HSE06 hybrid DFT gives RbNaCeS3 (P2_1/m) a theoretical smallest valence-to-conduction band separation at the same k-point of 2.33 eV, a theoretical fundamental gap including spin–orbit effects of 2.10 eV and a theoretical min. direct gap (incl. SOC) of 2.21 eV.
r2SCAN meta-GGA gives Sc2AgGa (Fm-3m) a Ga 4p PDOS per atom integrated over occupied states of 3.0 and a centroid of the occupied Ga 4p PDOS (E_F = 0) of -2.17 eV.